First-principles data

When Sn2SiSe4 (space group P2_1/m, no. 11) is calculated with r2SCAN+rVV10, the energy separation between the two highest valence bands is 0.17 eV.
We ran r²SCAN on NaBaSc(BO3)2 (space group R-3) and found that its energy separation between the two highest valence bands is 0.01 eV.
We ran r2SCAN+rVV10 on NaLi2AcBi2 (space group P-3m1, no. 164) and found that its energy separation between the two highest valence bands is 0.08 eV.
We ran r²SCAN on AgBi5Nb4O18 (space group Cm, no. 8) and found that its energy separation between the two highest valence bands is 0.11 eV.